First-principles data

rhombohedral ordered Sn<sub>1.5</sub>Ge<sub>1.5</sub>As<sub>4</sub> (space group R-3m, #166) was studied in r2SCAN+D3(BJ)-ATM, where its cell volume (hexagonal axes, 42 atoms) equals 1016 Å³ and its volume per atom equals 24.19 Å³. cubic Ca<sub>3</sub>ZnO<sub>4</sub> (space group Pm-3m, #221) was studied in SCAN, where its cell volume equals 102.7 Å³, its number of atoms in the cell equals 8 and its volume per atom equals 12.84 Å³. tetragonal Mn<sub>3</sub>Ni<sub>2</sub> (space group P4/mmm, #123) was studied in r²SCAN (remark: doubtful: it relaxed to a cell whose proportions differ from the given one's by over 8%), where its cell volume equals 124.9 Å³ and its number of formula units Z equals 2. Within GGA-PBEsol, rhombohedral MgCd<sub>4</sub>S<sub>4</sub>Se (space group R3m, #160) is found to have a cell volume (hexagonal axes) of 751.6 Å³, a number of atoms in the cell of 30 and a volume per atom of 25.05 Å³. Within r²SCAN, cubic Nb<sub>3</sub>V (space group Fm-3m, #225) is found to have a cell volume of 275.4 Å³ and a number of formula units Z of 4. Within GGA-PBEsol, Zr2Ir3In2 (space group R-3m) is found to have a cell volume (hexagonal axes, Z = 3) of 393.8 Å³. Within GGA-PBEsol, Ga5AsSb4 (space group I-4m2) is found to have a cell volume of 546.9 Å³ and a number of formula units Z of 2. trigonal LaScO<sub>3</sub> (space group P3m1, #156) was studied in GGA-PBE, where its cell volume equals 70.95 Å³ and its number of formula units Z equals 1. CaZnBr2 (space group R-3m) was studied in GGA-PBEsol (remark: doubtful: two programs disagree under PBEsol), where its cell volume (hexagonal axes, 12 atoms) equals 412.1 Å³ and its volume per atom equals 34.34 Å³. monoclinic NaSr<sub>2</sub>ReO<sub>6</sub> (space group P2<sub>1</sub>/c, #14) was studied in r²SCAN, where its cell volume equals 269.4 Å³, its number of formula units Z equals 2 and its volume per atom equals 13.47 Å³. Within PET-OMAD-S (machine-learned potential), ZnHgSeTe (space group P3m1) is found to have a cell volume of 226.3 Å³ and a number of formula units Z of 2. Within r²SCAN, Rb2TlHoF6 (space group I4/m) is found to have a cell volume of 411.2 Å³ and a number of formula units Z of 2. zinc blende ZrC (space group F-43m, #216) was studied in DFT-LDA, where its cell volume equals 126.3 Å³ and its number of formula units Z equals 4. Ni2Li (space group P-3m1) was studied in HISS (remark: doubtful), where its cell volume (Z = 1) equals 35.48 Å³ and its volume per atom equals 11.83 Å³. Cs2BaIn2I6 (space group C2/m) was studied in r2SCAN+rVV10, where its cell volume equals 1135 Å³ and its number of atoms in the cell equals 22. Within GGA-PBEsol, Sc4AsP2S (space group Cmmm) is found to have a cell volume (16 atoms) of 291.9 Å³.